At the r2SCAN+rVV10 level, rhombohedral Na4Y3ScTe8 [R-3m, No. 166] shows a hull distance of 6 meV/atom, an E_coh of 4.14 eV atom⁻¹, a ρ_calc of 4.85 g/cm³ and a formation enthalpy with spin-orbit coupling of -1.521 eV atom⁻¹.